Task: estimate the HSE06 result for NiAsO4 (P3_121, trigonal).
Answer: HSE06 band gap 2.81 eV

Q: What does HSE06 give for AgCrS2 (R3m, rhombohedral)?
A: The HSE06 band gap is 2.04 eV.